{"compound": "Ag2GaTe3", "space_group": "Cc, #9", "method": "r²SCAN+rVV10", "magnetic moment [μB/formula unit]": 0.00}
{"compound": "Mg2O6OsTc", "space_group": "R3, #146", "method": "r²SCAN", "total spin moment [μB per formula unit]": 1.0}
{"compound": "Br9Rb3V2", "space_group": "P63/mmc, #194", "method": "r²SCAN+U+rVV10", "remark": "the magnetic order is undecided", "net moment per formula unit [μB]": 4.00}
{"compound": "AlO3Sb", "space_group": "P-31m, #162", "method": "GGA-PBE", "total magnetic moment [μB per formula unit]": 0.00}